## B1 cadmium monoxide, -2.25% biaxial strain parallel to (110), zero out-of-plane strain
PET-OMAD-S (machine-learned potential) results
lowest zone-center optical phonon frequency (negative if imaginary): 284.2 cm⁻¹

## HfZr₂SiC₄ (P3m1), -1.5% isotropic strain within the (112̄0) plane
DFT-r2SCAN results
lowest zone-center optical phonon frequency (negative if imaginary): 48.76 cm⁻¹

## zirconium dialuminide (P6/mmm), uniaxial strain ∥ [11̄00]: -1.5%
HSEsol results
lowest zone-center optical phonon frequency (negative if imaginary): 149.0 cm⁻¹

## CaCu (Cmcm), same cell size and shape as CaAu
DFT-PBEsol results
lowest zone-center optical phonon frequency (negative if imaginary): 114.7 cm⁻¹

## MgBeSn2P2As2 (P1), +1% biaxial strain in the (001) plane
DFT-HSE06 results
lowest zone-center optical phonon frequency (negative if imaginary): 84.84 cm⁻¹

## germanium disulphide (I4̄2d)
DFT (LDA) results
remark: doubtful: it relaxed to a cell whose proportions differ from the given one's by over 8%
lowest zone-center optical phonon frequency (negative if imaginary): 92.28 cm⁻¹

## FeCu2Ga4 (I4/mmm)
DFT-PBEsol results
lowest zone-center optical phonon frequency (negative if imaginary): 73.09 cm⁻¹

## Cs3AgMoWO8 (P3m1), on the lattice of Cs3NaMoWO8
PET-OMat-S (machine-learned potential) results
lowest zone-center optical phonon frequency (negative if imaginary): 26.49 cm⁻¹

## thallium(I) hexafluoroantimonate (R3̄)
DFT-PBEsol results
lowest zone-center optical phonon frequency (negative if imaginary): 36.78 cm⁻¹
⟨ε_∞⟩: 2.531
n_∞ (orientational average): 1.591
refractive index difference n_e − n_o: 0.024

## ZnHg3Te4 (P-43m)
DFT-PBEsol results
lowest zone-center optical phonon frequency (negative if imaginary): 19.24 cm⁻¹
mean κ_lat (T = 300 K): 1.647 W m-1 K-1
isotropic average of the lattice thermal conductivity tensor at 300 K in the absence of isotopic disorder: 1.652 W m-1 K-1

## Ca4Pt (Pm-3m), on the lattice of Ca4Ni
DFT-HSE06 results
lowest zone-center optical phonon frequency (negative if imaginary): 52.77 cm⁻¹

## BaAgSi (P6₃/mmc)
DFT-PBEsol results
lowest zone-center optical phonon frequency (negative if imaginary): 59.89 cm⁻¹
300 K lattice-scattering resistivity in the basal plane: 25.02 uOhm cm
phonon contribution to the c-axis resistivity at 300 K: 146.3 uOhm cm
dimensionless electron–phonon coupling λ_el-ph: 0.485
electron mean free path at 300 K: 4.399 nm

## CsBrF6 (R-3m), +2.25% biaxial strain in the (11-20) plane
DFT-PBEsol results
remark: doubtful: the result may owe much to the strain of another method's geometry
lowest zone-center optical phonon frequency (negative if imaginary): -39.88 cm⁻¹

## NbO (Pm-3m), +2% biaxial strain in the (110) plane
DFT-PBEsol results
lowest zone-center optical phonon frequency (negative if imaginary): 138.9 cm⁻¹

## Rb₂SeI₄ (I4/mmm), same cell size and shape as K₂SeI₄
DFT-r2SCAN results
lowest zone-center optical phonon frequency (negative if imaginary): 23.60 cm⁻¹
⟨ε_∞⟩: 4.159
n_∞ (orientational average): 2.039

## ordered Ge₀.₅Si₀.₅O₂ (Cmmm), shear strain of +1.5% between the [001] and [100] directions
DFT-PBEsol results
lowest zone-center optical phonon frequency (negative if imaginary): 181.2 cm⁻¹
mean κ_lat (T = 300 K): 48.96 W m-1 K-1
isotropic average of the lattice thermal conductivity tensor at 300 K in the absence of isotopic disorder: 51.33 W m-1 K-1

## TiCo₃B (Pm3̄m)
DFT-PBEsol results
lowest zone-center optical phonon frequency (negative if imaginary): 136.5 cm⁻¹

## CsCl-type RuSi (Pm-3m), -2.4% uniaxial strain along [111]
DFT-PBEsol results
lowest zone-center optical phonon frequency (negative if imaginary): 217.8 cm⁻¹

## VNbMoRu₃ (P4mm)
MACE-MPA-0 (machine-learned potential) results
lowest zone-center optical phonon frequency (negative if imaginary): 61.43 cm⁻¹

## HfTiMoAu (P4mm)
DFT-HSE06 results
lowest zone-center optical phonon frequency (negative if imaginary): 81.18 cm⁻¹

## CdLa₃O (Pm3̄m), uniaxial strain ∥ [110]: +1%
HSE12s results
lowest zone-center optical phonon frequency (negative if imaginary): 76.08 cm⁻¹

## ReFeCo (P3m1)
DFT-r2SCAN results
remark: doubtful
lowest zone-center optical phonon frequency (negative if imaginary): 70.06 cm⁻¹

## Mg₂AsSbO₆ (R3̄)
r²SCAN+D3(BJ) results
lowest zone-center optical phonon frequency (negative if imaginary): -157.2 cm⁻¹
⟨ε_∞⟩: 4.771
n_∞ (orientational average): 2.184
refractive index difference n_e − n_o: 0.184

## Ag₆AsPS₈ (Pm)
DFT-HSE06 results
lowest zone-center optical phonon frequency (negative if imaginary): 29.83 cm⁻¹

## Ga₂Al₂BP₅ (R3m), +1% isotropic strain within the (101̄0) plane
DFT-PBEsol results
lowest zone-center optical phonon frequency (negative if imaginary): 64.45 cm⁻¹

## TaCr₂ (Fd3̄m), +2.25% biaxial strain parallel to (111), zero out-of-plane strain
PET-OMat-S (machine-learned potential) results
lowest zone-center optical phonon frequency (negative if imaginary): 137.5 cm⁻¹

## ordered Hg₀.₄Zn₀.₆Se (R3m)
SevenNet-0 (machine-learned potential) results
lowest zone-center optical phonon frequency (negative if imaginary): 17.31 cm⁻¹

## cubic perovskite BaFeO₃
DFT-HSE06 results
lowest zone-center optical phonon frequency (negative if imaginary): 137.1 cm⁻¹

## Ca₃ZnO₄ (I4/mmm)
vdW-DF results
lowest zone-center optical phonon frequency (negative if imaginary): -159.1 cm⁻¹

## CaPtGaAl2 (I4mm)
DFT-HSE06 results
lowest zone-center optical phonon frequency (negative if imaginary): 101.9 cm⁻¹

## BaBO3 (P1), at 1.5 GPa
DFT-r2SCAN results
lowest zone-center optical phonon frequency (negative if imaginary): 49.20 cm⁻¹
⟨ε_∞⟩: 2.890
n_∞ (orientational average): 1.700

## TiSi2-type titanium digermanide, uniaxial strain ∥ [001]: -0.5%
PET-OMAD-S (machine-learned potential) results
lowest zone-center optical phonon frequency (negative if imaginary): 105.0 cm⁻¹